Simulation summary

Zr3V in Fm-3m by DFT (PBEsol) → energy of formation 0.18 eV per atom